Calculated properties

BiSb3O6 in P-1 by r2SCAN+rVV10 => formation energy from the elements -1.43 eV per atom
AcRu2As2 in I4/mmm by r2SCAN+rVV10 => formation energy from the elements -0.84 eV per atom
Cr3Au2Be2O12 in C2 by GGA-PBE => formation energy from the elements -1.61 eV per atom
Be3B12C2 in R3m by r²SCAN => formation energy from the elements 0.04 eV per atom
RbRh2As2 in I4/mmm by GGA-PBE => formation energy from the elements -0.61 eV per atom
W2TeO9 in Imma, Imma configuration, 67% heteroatomic pairs by GGA-PBEsol (remark: doubtful: it includes the strain energy of another functional's geometry) => formation energy from the elements -1.77 eV per atom
Ga2BP3 in P3m1 by GGA-PBE => formation energy from the elements -0.17 eV per atom
Ca2AsI in R-3m by PBEsol+D3 => formation energy from the elements -1.73 eV per atom